r2SCAN+U predicts that PbInNpCl6 (P-31c) has a distance between the nearest neptunium and chlorine atoms of 2.76 Å, a distance between the nearest lead and chlorine atoms of 2.90 Å and a distance between the nearest indium and chlorine atoms of 3.21 Å.

r2SCAN+U gives NaSmCoWO6 (P2_1) (at 300 K) a cubic anharmonicity of the forces at classical thermal amplitudes as a percentage of the harmonic term of 16, a 4ph percentage of the scattering rate of heat-carrying modes of 4 and a percent of lattice heat conduction due to interband phonon tunneling of 11.

DFT (r2SCAN) predicts that Remeika phase Y3Co4Ge13 has a formation energy per atom of -0.3 eV/atom.

r2SCAN+U predicts that MgZn2Cr3O8 (R-3m) has a CIE 1976 lightness of 43, a CIELAB red-green coordinate a* of -1, a color parameter b* of -5 and a colour coordinate C* (CIELAB) of 5.